First-principles data

Nb3Se2 (space group I4/mmm, #139); vdW-DF-cx; unit cell volume: 190.6 Å³; number of atoms in the cell: 10; volume per atom: 19.06 Å³
CaLiO4V (space group I-4, #82); r2SCAN; unit cell volume (14 atoms): 171.5 Å³; volume per atom: 12.25 Å³